Simulation summary

CuAg2SbSe4 in I-4 by r²SCAN → magnetic moment 0.00 μB/formula unit
VF3 in C2/m by HSE06+D3(BJ) (remark: another spin order may be lower) → magnetic moment 2.0 μB/formula unit
Hf3MgCN3 in Pm-3m by r²SCAN → magnetic moment 0.00 μB/formula unit
B-type Dy2O3 by r2SCAN+rVV10 (remark: 4f moments left out) → magnetic moment 0.00 μB/formula unit